crystal; symmetry; method; remark; result
As2 Mn2 Sr1; P-3m1, #164; PBE; -; unit cell volume (Z = 1) 112.4 Å³
Cl1 Li2 N3; Pmn2_1, #31; PBE; -; unit cell volume (12 atoms) 219.5 Å³
Ag1 Si1 Y1; P-62m, #189; PBEsol; -; "unit cell volume 173.4 Å³; number of atoms in the cell 9"
Ca2 S3 Y1; P-3m1, #164; TM; -; "unit cell volume 131.6 Å³; number of formula units Z 1; volume per atom 21.93 Å³"
Cd5SnSe4Te2; Pmm2; PET-MAD-S 1.6 (machine-learned potential); -; "unit cell volume 309.8 Å³; number of formula units Z 1"
Pd1 W3; Pm-3n, #223; PET-OMat-S (machine-learned potential); -; unit cell volume (Z = 2) 127.5 Å³
CHP5O3; Cc, #9; SevenNet-0+D3(BJ) (machine-learned potential); doubtful: it relaxed to a cell whose proportions differ from the given one's by over 8%; unit cell volume (Z = 4) 520.8 Å³
In3 Sb2 Sc3 Te4; P-1, #2; r²SCAN; -; "unit cell volume 352.1 Å³; number of atoms in the cell 12"
Ti8 Zn1; I4/mmm, #139; r²SCAN; -; unit cell volume (18 atoms) 303.5 Å³
Cd1 Cl2; R-3m, #166; PET-OMat-S+D3(BJ) (machine-learned potential); -; "unit cell volume (hexagonal axes) 226.8 Å³; number of atoms in the cell 9"
Al1 O8 Te2 V1; P2_1/c, #14; rev-vdW-DF2; -; unit cell volume (Z = 4) 618.2 Å³
Co1 Mo1 Ni2 Si5; Imm2, #44; r²SCAN; -; unit cell volume (18 atoms) 239.6 Å³
Bi3 Mg2 O12 Sb1; Cmm2, #35; SevenNet-l3i5 (machine-learned potential); -; "unit cell volume (Z = 2) 466.7 Å³; volume per atom 12.96 Å³"
O8 Ru3; Cmmm, #65; LDA; -; "unit cell volume 235.1 Å³; number of formula units Z 2"
Cu2CoO2; Cccm; r2SCAN+U; -; "unit cell volume 329.8 Å³; number of atoms in the cell 20"
C1 Hf2 N1 Zr2; Cmmm, #65; r²SCAN; -; unit cell volume (12 atoms) 194.6 Å³